Computed values

W3In on amorphous SiO2
functional: DFT (r2SCAN)
remark: a learned potential made the glass
effective work function: 4.104 eV
Φm,vac (separated metal slab): 4.280 eV
ideal work of separation with unrelaxed surfaces: 0.264 J m⁻²

NiPb on HfSiO4
functional: DFT (r2SCAN)
remark: a learned potential made the glass; this method failed a lab check: effective work function on HfO₂
effective work function: 4.312 eV

crystalline Mo3YN4 on amorphous HfO2 with 7 O/nm² between them
functional: DFT (r2SCAN)
remark: a learned potential made the glass; this method failed its lab check
effective work function: 3.914 eV

crystalline Nb3Al on ZrO2, with 2 interfacial O atoms per nm²
functional: DFT (r2SCAN)
remark: a learned potential made the glass; this method failed its lab check
effective work function: 3.632 eV

largely disordered Y3Tl on HfSiO4
functional: DFT (r2SCAN)
remark: a learned potential made the glass; this method failed its lab check
effective work function: 3.532 eV

Ni3Al on amorphous SiO2
functional: DFT (r2SCAN)
remark: a learned potential made the glass
effective work function: 4.375 eV
Φm,vac (separated metal slab): 4.466 eV
ideal work of separation with unrelaxed surfaces: 0.751 J m⁻²

AuPt on amorphous ZrO2
functional: DFT (r2SCAN)
remark: a learned potential made the glass; this method failed a lab check: effective work function on HfO₂
effective work function: 4.98 eV

crystalline IrPt on ZrO2, with 2 interfacial O atoms per nm²
functional: DFT (r2SCAN)
remark: a learned potential made the glass; this method failed its lab check
effective work function: 5.274 eV